Compound	Space group	Method	Result
La2GaSe	Cmcm	PBEsol	conventional cell volume 440.3 Å³; number of atoms in the cell 16
NaMg2InSe4	No. 121	r²SCAN	conventional cell volume 452.5 Å³; number of atoms in the cell 16
Li3Ga2	No. 166	r²SCAN	conventional cell volume (hexagonal axes, 15 atoms) 223.5 Å³; volume per atom 14.90 Å³
Mn2SSe	P3m1	MACE-MPA-0 (machine-learned potential)	conventional cell volume 199.8 Å³; number of formula units Z 2
CsBa(O2)2	No. 141	r²SCAN	conventional cell volume (24 atoms) 485.8 Å³
Lu3YN4	R-3m	r²SCAN	conventional cell volume (hexagonal axes) 326.9 Å³; number of formula units Z 3
LiHfPtGa	No. 216	HSE06	conventional cell volume 245.2 Å³; number of atoms in the cell 16
Au3SnBi2	Fmmm	HISS	conventional cell volume 594.7 Å³; number of atoms in the cell 24